Calculated properties

tetragonal Fe3Hg in #132 by a learned potential, on slabs that it relaxed and DFT didn't => average surface energy of the equilibrium crystal shape from slabs relaxed with a machine-learned potential rather than DFT 1.33 J/m², fractional contribution of the dominant facet family to the Wulff surface area, using MLFF-relaxed rather than DFT-relaxed slabs 57 %, flatness of the equilibrium crystal shape from slabs relaxed with a machine-learning potential rather than DFT 1, elongation of the equilibrium crystal shape from slabs relaxed with a machine-learned potential rather than DFT 1.28, sphericity of the equilibrium crystal shape from slabs relaxed with a machine-learning potential rather than DFT 0.90
monoclinic TlV3O8 in #11 by a learned potential, on slabs that it relaxed and DFT didn't => average surface energy of the equilibrium crystal shape from slabs relaxed with a machine-learned potential rather than DFT 0.43 J/m², fractional contribution of the dominant facet family to the Wulff surface area, using MLFF-relaxed rather than DFT-relaxed slabs 30 %, flatness of the equilibrium crystal shape from slabs relaxed with a machine-learning potential rather than DFT 1.73, elongation of the equilibrium crystal shape from slabs relaxed with a machine-learned potential rather than DFT 1.06, sphericity of the equilibrium crystal shape from slabs relaxed with a machine-learning potential rather than DFT 0.88